First-principles data

URh2Ge2 in P4/nmm, no. 129 was studied in DFT-r2SCAN, where its energy above the ground-state hull equals 7 meV atom⁻¹, its E_coh per atom equals 5.53 eV/atom, its DOS(EF) equals 0.68 per eV per atom, its band value of the electronic specific heat coefficient equals 7.95 mJ/(mol K²), its D_calc equals 10.98 g/cc and its formation energy E_f calculated with spin–orbit coupling (SOC) equals -0.707 eV/atom. In experiments on URh2Ge2 (phase not stated), the Sommerfeld coefficient is 305 mJ/(mol K²).
Within DFT-r2SCAN, HfZrNi in Cm, no. 8 is found to have an energy above the ground-state hull of 40 meV atom⁻¹, an E_coh per atom of 5.86 eV/atom, a DOS(EF) of 0.91 per eV per atom, a band value of the electronic specific heat coefficient of 6.45 mJ/(mol K²), a D_calc of 9.84 g/cc and a formation energy E_f calculated with spin–orbit coupling (SOC) of -0.298 eV/atom.
Within DFT-r2SCAN, Hf3Mn2Ga in P4/mmm, no. 123 is found to have an energy above the ground-state hull of 142 meV atom⁻¹, an E_coh per atom of 4.92 eV/atom, a DOS(EF) of 0.49 per eV per atom, a band value of the electronic specific heat coefficient of 6.96 mJ/(mol K²), a D_calc of 12 g/cc and a formation energy E_f calculated with spin–orbit coupling (SOC) of -0.196 eV/atom.
BaZn3F9 in P6/mmm, no. 191 was studied in DFT-r2SCAN, where its energy above the ground-state hull equals 100 meV atom⁻¹, its E_coh per atom equals 3.79 eV/atom, its DOS(EF) equals 0.34 per eV per atom, its band value of the electronic specific heat coefficient equals 10.4 mJ/(mol K²) and its D_calc equals 4.68 g/cc.
Within r2SCAN+rVV10, Sr2InN in P21/m, no. 11 is found to have an energy above the ground-state hull of 81 meV atom⁻¹, an E_coh per atom of 3.45 eV/atom, a DOS(EF) of 0.26 per eV per atom, a band value of the electronic specific heat coefficient of 2.44 mJ/(mol K²) and a D_calc of 4.64 g/cc.
TiTaSi in Fddd, no. 70 was studied in DFT-r2SCAN, where its energy above the ground-state hull equals 0.0 meV atom⁻¹, its E_coh per atom equals 6.45 eV/atom, its DOS(EF) equals 0.66 per eV per atom, its band value of the electronic specific heat coefficient equals 4.68 mJ/(mol K²), its D_calc equals 9.02 g/cc and its formation energy E_f calculated with spin–orbit coupling (SOC) equals -0.681 eV/atom.
ZrCrGe in Pnma, no. 62 was studied in DFT-r2SCAN, where its energy above the ground-state hull equals 22 meV atom⁻¹, its E_coh per atom equals 4.93 eV/atom, its DOS(EF) equals 0.60 per eV per atom, its band value of the electronic specific heat coefficient equals 4.26 mJ/(mol K²) and its D_calc equals 6.93 g/cc.
Within DFT-r2SCAN, V5In in Cmmm is found to have an energy above the ground-state hull of 17 meV atom⁻¹, an E_coh per atom of 4.30 eV/atom, a DOS(EF) of 0.59 per eV per atom, a band value of the electronic specific heat coefficient of 8.28 mJ/(mol K²) and a D_calc of 6.86 g/cc.
Ta3Cu2N in P4132 was studied in DFT-r2SCAN, where its energy above the ground-state hull equals 62 meV atom⁻¹, its E_coh per atom equals 6.56 eV/atom, its DOS(EF) equals 0.62 per eV per atom, its band value of the electronic specific heat coefficient equals 8.76 mJ/(mol K²), its D_calc equals 14.01 g/cc and its formation energy E_f calculated with spin–orbit coupling (SOC) equals -0.485 eV/atom.
Mg9InBi2 in P4/mmm, no. 123 was studied in DFT-r2SCAN, where its energy above the ground-state hull equals 53 meV atom⁻¹, its E_coh per atom equals 1.98 eV/atom, its DOS(EF) equals 0.33 per eV per atom, its band value of the electronic specific heat coefficient equals 9.4 mJ/(mol K²), its D_calc equals 4.47 g/cc and its formation energy E_f calculated with spin–orbit coupling (SOC) equals -0.103 eV/atom.
Nb6IrSn in Pm-3 was studied in DFT-r2SCAN, where its energy above the ground-state hull equals 46 meV atom⁻¹, its E_coh per atom equals 6.43 eV/atom, its DOS(EF) equals 1.01 per eV per atom, its band value of the electronic specific heat coefficient equals 19.04 mJ/(mol K²), its D_calc equals 10.13 g/cc and its formation energy E_f calculated with spin–orbit coupling (SOC) equals -0.319 eV/atom.
Within DFT-r2SCAN, FeCo5Ir6 in P2/m, no. 10 is found to have an energy above the ground-state hull of 74 meV atom⁻¹, an E_coh per atom of 5.89 eV/atom, a DOS(EF) of 0.78 per eV per atom, a band value of the electronic specific heat coefficient of 22.1 mJ/(mol K²), a D_calc of 16.3 g/cc and a formation energy E_f calculated with spin–orbit coupling (SOC) of 0.022 eV/atom.